Computed values

| Compound | Space group | Functional | Result |
|---|---|---|---|
| RbKMg2F6 | Fm-3m | DFT (PBE) | volume of the conventional unit cell 548.2 Å³; number of formula units Z 4 |
| potassium triborate (KB₃O₅) | P4̄2₁m, tetragonal | r2SCAN+rVV10 | unit cell volume (Z = 2) 194.6 Å³ |